{"formula": "Mn₂VSe₆", "sg": "No. 12", "case": "600 K", "xc": "r2SCAN+rVV10", "median speed (heat carriers along the best direction) [km/s]": 1.9, "median lifetime (heat carriers along the best direction) [ps]": 4.8}
{"formula": "Mg₆Rh₂Ag", "sg": "No. 164", "xc": "r2SCAN", "colour CIELAB (L*)": 76, "colour CIELAB (a*)": 3, "colour CIELAB (b*)": -2, "colour CIELAB (C*)": 3}
{"formula": "Fr₃CoF₆", "sg": "No. 2", "xc": "r2SCAN+U", "energy above hull [meV/atom]": 0.0, "density [g/cm³]": 6.35, "formation energy with spin-orbit coupling [eV/atom]": -2.672}
{"formula": "Zr₂FePdBi₂", "sg": "No. 122", "xc": "r2SCAN", "remark": "signs depend on the cell's orientation", "second-harmonic coefficient (d14) [pm/V]": 115}
{"formula": "ZnMnP2O7", "sg": "P21/c", "xc": "r2SCAN+U shifted to the HSE06 gap", "onset of direct absorption at 1 per μm [eV]": 6.30, "computed onset above band gap [eV]": 1.36, "onset of direct absorption at 10 per μm [eV]": 7.71, "direct absorption at 589 nm [per μm]": 0.00, "efficiency of an ideal solar cell 0.5 μm thick by direct absorption [%]": 0.0}
{"formula": "ZrTi", "sg": "Pmc21", "xc": "r2SCAN", "mean Bader basin volume (Zr) [Å³]": 23.0, "mean Bader basin volume (Ti) [Å³]": 17.8}
{"formula": "quaternary Heusler MnCoNiSn", "case": "(001) plane strained biaxially by -1%", "xc": "PBEsol+SOC", "density of states within about 0.2 eV of the Fermi level [states/eV per atom]": 0.833, "largest spin moment on one atom [μB]": 3.426, "largest orbital moment on one atom, in size [μB]": 0.054}
{"formula": "Ag₅BiSe₄", "sg": "No. 71", "case": "free carriers (electrons)", "xc": "r2SCAN with spin–orbit coupling", "remark": "The undoped crystal's own electrons and holes change the coefficient by 10 μV/K or more up to 10¹⁹ per cm³ at 300 K, up to 10²⁰ at 600 K and up to 10²⁰ at 900 K, and the second set's often at heavier doping and lower temperature too. Those values hang on the gap, and on giving electrons and holes the same relaxation time. r2SCAN usually makes a gap too narrow. HSE06 gives these bands a gap of 0.43 eV", "Seebeck coefficient at 900 K (doping 1e+18 per cm³) [μV/K]": -20, "Seebeck coefficient at 900 K (doping 1e+19 per cm³) [μV/K]": -30, "Seebeck coefficient at 900 K (doping 1e+20 per cm³) [μV/K]": -105, "Seebeck coefficient at 900 K (doping 1e+21 per cm³) [μV/K]": -89}